Calculated properties

Bi2NiMn6 (space group P-62m)
functional: DFT-r2SCAN
remark: not the ground state; doubtful: it relaxed to a cell whose proportions differ from the given one's by over 8%
net moment per formula unit: 25.10 μB

wurtz-stannite GaCd2AgSe4
functional: r²SCAN+rVV10
net moment per formula unit: 0.00 μB

ThSnPo (space group I4/mmm)
functional: r²SCAN+rVV10
net moment per formula unit: 0.00 μB

Ga8RhTi2 (space group P4/mmm)
functional: DFT-r2SCAN
net moment per formula unit: 0.00 μB

Pb2TlSbTe4 (space group R-3m)
functional: DFT-r2SCAN
net moment per formula unit: 0.00 μB

CoMn5 (space group Cmmm)
functional: DFT-r2SCAN
net moment per formula unit: 0.00 μB

MnCo2Sn (space group Fm-3m)
functional: DFT (LDA)
net moment per formula unit: 5.01 μB

CuAu2Co (space group C2/m)
functional: RPBE
remark: another spin order may be lower
net moment per formula unit: 1.84 μB

Nb2SrO6 (space group Pmm2)
functional: DFT-r2SCAN
net moment per formula unit: 0.00 μB

Bi2EuO4I (space group P4/mmm)
functional: DFT-HSE06
remark: other calculations of this phase find no net moment
net moment per formula unit: 6.0 μB

Bi2Sr4S7 (space group R-3m)
functional: HSE06+D3
net moment per formula unit: 0.00 μB

Ni3Pt (space group Imm2)
functional: DFT-r2SCAN
net moment per formula unit: 2.66 μB

TaHf3C3N (space group Pm-3m)
functional: DFT-r2SCAN
net moment per formula unit: 0.00 μB

La4IrO7 (space group C2/m)
functional: DFT-r2SCAN
remark: the magnetic order is undecided
net moment per formula unit: 0.33 μB

TiCoH3 (space group Cmcm)
functional: DFT-r2SCAN
net moment per formula unit: 0.00 μB

TiCrO3 (space group R-3)
functional: r²SCAN+rVV10
net moment per formula unit: 0.00 μB

Sc5Co2Ni (space group I4/mcm)
functional: DFT-r2SCAN
net moment per formula unit: 0.31 μB

Ba2MgGe2O7 (space group P-421m)
functional: r²SCAN+rVV10
net moment per formula unit: 0.00 μB

WKF6 (space group Immm)
functional: r²SCAN+U
remark: the magnetic order is undecided
net moment per formula unit: 1.00 μB

TaZrN3 (space group Pnma)
functional: DFT-r2SCAN
net moment per formula unit: 0.00 μB

CoNi2Ga (space group P4/mmm)
functional: DFT-r2SCAN
net moment per formula unit: 2.19 μB

MoCrLiO4 (space group C2/c)
functional: r²SCAN+U
net moment per formula unit: 0.00 μB

Al6Be5Si5As16 (space group P-4)
functional: DFT-HSE06
net moment per formula unit: 0.00 μB

GaCrS2Br2 (space group Pmm2)
functional: DFT-r2SCAN
remark: another spin order may be lower
net moment per formula unit: 3.0 μB

Be2PbK2F8 (space group R-3m)
functional: r²SCAN+rVV10
net moment per formula unit: 0.00 μB

BaB4O7 (space group P2/c)
functional: DFT-r2SCAN
net moment per formula unit: 0.00 μB

NiHg2NaF7 (space group Imma)
functional: PBE+U
net moment per formula unit: 0.00 μB

C10H2CuF12O4 (space group P-1)
functional: r²SCAN+D3(BJ)-ATM
net moment per formula unit: 1.00 μB

Ra2U2O7 (space group Imma)
functional: r²SCAN+U
net moment per formula unit: 0.00 μB

Pt3Si2S6 (space group R-3m)
functional: r²SCAN+rVV10
net moment per formula unit: 0.00 μB

BeHg4Se5 (space group I-4)
functional: r²SCAN+rVV10
net moment per formula unit: 0.00 μB

AgGdBaSeS2 (space group Cmcm)
functional: r²SCAN+rVV10
net moment per formula unit: 0.00 μB